Simulation summary

Crystal & Symmetry & Case & Theory & Remark & Result & experiment \\
\hline
TaNb2Ru & F-43m & - & rMS-RPBEl & - & average volume per atom 16.5 Å³ per atom & - \\
InP4N7 & Pmn21 & - & DFT (r2SCAN) & signs depend on the cell's orientation & d15 coefficient -1.2 pC/N; d24 coefficient -0.6 pC/N; d31 coefficient -2.2 pC/N; d32 coefficient -1.6 pC/N; d33 coefficient 0.3 pC/N & - \\
LuSbBr$_{6}$ & No. 5 & - & DFT (r2SCAN) & doubtful: it includes the strain energy of another functional's geometry & formation energy -1.53 eV atom⁻¹ & - \\
Al$_{4}$Si$_{2}$SeS & No. 1 & - & DFT (r2SCAN) & - & average volume per atom 22.6 Å³ per atom & - \\
Ag$_{2}$In$_{2}$GeS$_{6}$ & No. 9 & - & r2SCAN shifted to the HSE06 gap & - & calculated excess of the optical onset over the energy gap 0.24 eV; lowest photon energy with direct absorption coefficient α$_{dir}$ ≥ 10 μm⁻¹ 3.50 eV; α$_{direct}$ at λ = 589 nm 0.043 per μm; ideal solar conversion efficiency of a 0.5 micron thick PV cell without phonon-assisted absorption 14.7 % & - \\
vanadium(III) iodide & No. 15 & - & r2SCAN+U+rVV10 & - & ΔE$_{hull}$ 30 meV atom⁻¹; mass per unit volume 4.99 g cm⁻³; energy of formation including the spin-orbit interaction -0.540 eV atom⁻¹ & VI3 (R-3): density = 5.14 g/cm³ (293 K, pycnometer); VI3 (phase not stated): formation enthalpy = -270.7 kJ/mol (298 K) \\
RbAgHfSeS$_{2}$ & No. 11 & - & r2SCAN+rVV10 & - & mean energy of the filled selenium 4p states measured from the valence band edge -2.33 eV; 3p orbital population per S atom (occupied states) 4.8; mean energy of the filled sulfur 3p states measured from the valence band edge -2.75 eV & - \\
Tb3WO6(BO3) & P63 & W on Tb's site & DD-RSH-CAM & 4f levels left out & trap level E$_{t}$ − E$_{v}$ (2+/3+) 3.42 eV; trap depth E$_{c}$ − E$_{t}$ (2+/3+) 2.77 eV; trap level E$_{t}$ − E$_{v}$ (+/2+) 4.37 eV; trap depth E$_{c}$ − E$_{t}$ (+/2+) 1.81 eV; trap level E$_{t}$ − E$_{v}$ (0/+) 4.50 eV; trap depth E$_{c}$ − E$_{t}$ (0/+) 1.69 eV & - \\